crystal, space group, functional, result
FrAg(NO3)2, "C2/m, no. 12", DFT-r2SCAN, CBM effective mass 3.90 m₀
La2NiPd3Al4, "P-4m2, no. 115", DFT-r2SCAN, V/N 19.3 Å³/atom